We ran r²SCAN with HSE06's shift on amorphous Pb50Ba45Bi5 oxide (remark: a learned potential made the glass) and found that its calculated Tauc bandgap E_g is 2.51 eV and its refractive index (633 nm) is 2.223. We ran r²SCAN on Sr2Cu2CoO2Se2(103) (I4/mmm) (outermost layer CoO, subsurface SrCu, from the bulk band edges) and found that its surface electron affinity (EA) is 2.70 eV. When MgCo2S4 (Fd-3m) (at 300 K) is calculated with r²SCAN, the median phonon MFP for thermal transport is 110 nm, the median v_g of heat-carrying phonons is 3.5 km/s and the median lifetime of the phonons responsible for heat conduction is 30 ps. When Zr2Pb (I4/mcm) is calculated with revTPSS, the electronic density of states near the Fermi level (within about 0.2 eV) is 0.531 states/eV per atom. We ran HSE06 on SnPbSi (P3m1) and found that its electronic density of states near the Fermi level (within about 0.2 eV) is 0.095 states/eV per atom, its polycrystalline shear modulus in the Voigt-Reuss-Hill approximation is 24.34 GPa, its E_Hill is 62.08 GPa, its C11 is 81.54 GPa, its C12 is 31.61 GPa and its C13 is 25.42 GPa. We ran r²SCAN+rVV10 on cubic InAs(110) grown on chalcopyrite CuInTe2(110) and found that its interfacial work of separation is 1.12 J m-2, its minimum distance across the interface is 2.35 Å and its interface dipole is -0.04 eV. We ran r²SCAN+rVV10 on ordered Rb0.5K0.5NaSe (P4mm) and found that its energy separation between the two highest valence bands is 0.00 eV. We ran PBEsol on La3AlO (Pm-3m) and found that its volume per atom is 24.5 Å³ per atom.